NbPt2Ni intermetallic (I4/mmm, No. 139) was studied in DFT-r2SCAN, where its theoretical energy band gap equals 0.00 eV.